Simulation summary

Mo2SeTe3 (Pm, #6), -3% uniaxial deformation along [100] by HSE06+D3(BJ) => mean atomic volume 22 Å3/atom
Ba2LaS3 (C2/m, #12) by r2SCAN+rVV10 => mean atomic volume 30 Å3/atom